Simulation summary

According to r²SCAN+U, the SrCaMn₂O₆(010) surface (space group Pmc2₁) (top layer 2 O, then O, from the bulk band edges) has a surface electron affinity of 4.95 eV.

At the r²SCAN level, RhNb₃S₆ (space group P6₃22) shows a field gradient Vzz (Rh) of -1.35 ×10²¹ V/m², a field gradient's asymmetry (Rh) of 0.00, a field gradient Vzz (S) of 6.69 ×10²¹ V/m², a field gradient's asymmetry (S) of 0.24, a quadrupole coupling size (S) of 11.2 MHz and a highest NQR line (S) of 5.67 MHz.

At the PET-OMat-S (machine-learned potential) level, Ga₅N₂PAs₂ (space group R3m) shows a volume of 18.1 Å³ per atom.

At the HSE06 level, Pb₅Zr₄TiO₁₅ (space group Cm) shows a calculated band gap of 3.99 eV.

According to r²SCAN, Ho₅Tl₃ (space group P6₃/mcm) has a field gradient Vzz (Tl) of 39.8 ×10²¹ V/m² and a field gradient's asymmetry (Tl) of 0.11.

According to r²SCAN+rVV10, CaPdBi (space group F4̄3m) has a mean Bader charge (Ca) of 1.38 e, a mean Bader charge (Pd) of -0.92 e and a mean Bader charge (Bi) of -0.46 e.

At the r²SCAN+rVV10 with HSE06 band edges level, the cubic CaO (100)/hexagonal Na₃As (0001) interface shows a valence offset (film less substrate) of -2.45 eV and a conduction offset (film less substrate) of 2.15 eV.

At the r²SCAN level, a neutral Ir vacancy in MnP-type IrSi (iridium chemical potential at its upper limit) shows a unrelaxed formation energy of 2.31 eV and a change of net moment of 0.0 μB.